| crystal | symmetry | method | result |
|---|---|---|---|
| triclinic HfSe2Cl2 | P-1 | HSE06+D3(BJ) | unit cell volume 240.4 Å³; number of formula units Z 2 |
| orthorhombic La5Pd2Ge2 | Cmce | r2SCAN meta-GGA | unit cell volume 1002 Å³; number of formula units Z 4; volume per atom 27.82 Å³ |
| Ti3Mo3PtAl | R3 | HSE06 hybrid DFT | unit cell volume (hexagonal axes) 369.5 Å³; number of atoms in the cell 24 |
| tetragonal InAl2AsSb2 | I-4m2 | GGA-PBEsol | unit cell volume (Z = 2) 343.7 Å³ |
| monoclinic B8As3P5 | Cm | GFN1-xTB (tight binding) | unit cell volume 396.5 Å³; number of atoms in the cell 32 |
| cubic Rb4Mn3ZnF12 | Im-3m | PBE+U | unit cell volume 627.2 Å³; number of atoms in the cell 40 |
| rhombohedral Co3PdSi4 | R3 | GGA-PBE | unit cell volume (hexagonal axes) 281.5 Å³; number of formula units Z 3; volume per atom 11.73 Å³ |
| Mg2Ir5GeB2 | P4/mbm | r2SCAN meta-GGA | unit cell volume 258.4 Å³; number of atoms in the cell 20 |
| monoclinic Sc3AlN4 | C2/m | GGA-PBEsol | unit cell volume 167.8 Å³; number of atoms in the cell 16 |
| orthorhombic CsTlTcFCl5 | Imm2 | SevenNet-l3i5 (machine-learned potential) | unit cell volume 551.6 Å³; number of atoms in the cell 18 |
| orthorhombic VHf2NbC4 | Pmmm | r2SCAN meta-GGA | unit cell volume (8 atoms) 90.54 Å³; volume per atom 11.32 Å³ |
| hexagonal Y3RuAl3Si2 | P-62m | SevenNet-0 (machine-learned potential) | unit cell volume 175.6 Å³; number of atoms in the cell 9 |
| Ti2B | I4/mcm | r2SCAN meta-GGA | unit cell volume 151.6 Å³; number of atoms in the cell 12; volume per atom 12.63 Å³ |
| triclinic GaReI6 | P-1 | r2SCAN+rVV10 | unit cell volume 644.0 Å³; number of atoms in the cell 16 |
| BeAl2Ta2O9 | Cc | r2SCAN meta-GGA | unit cell volume 560.6 Å³; number of atoms in the cell 56; volume per atom 10.01 Å³ |
| cubic perovskite BaPbO3 | - | MS2 | unit cell volume 79.82 Å³; number of atoms in the cell 5 |
| tetragonal Zr3Pd5 | P4/mmm | PET-OMat-S (machine-learned potential) | unit cell volume 142.7 Å³; number of atoms in the cell 8; volume per atom 17.84 Å³ |
| monoclinic K2CoF2Br2 | C2/m | HSE06 hybrid DFT | unit cell volume (Z = 2) 326.7 Å³ |
| orthorhombic Ti3VN2 | Imma | SevenNet-l3i5 (machine-learned potential) | unit cell volume (Z = 4) 287.5 Å³ |
| tetragonal PuZr2Si2Te2 | I4/mmm | GGA-PBE | unit cell volume 307.3 Å³; number of atoms in the cell 14 |
| orthorhombic LiBaBr3 | Ama2 | r2SCAN meta-GGA | unit cell volume (Z = 4) 600.6 Å³ |
| Rb4As2Se5 | Cm | r2SCAN+rVV10 | unit cell volume (Z = 2) 802.6 Å³ |
| trigonal Cu2AuCl3 | P-3m1 | SevenNet-l3i5 (machine-learned potential) | unit cell volume 112.0 Å³; number of atoms in the cell 6; volume per atom 18.67 Å³ |
| tetragonal Hg2SnSiBi4 | I-4 | GGA-PBEsol | unit cell volume 568.1 Å³; number of atoms in the cell 16; volume per atom 35.51 Å³ |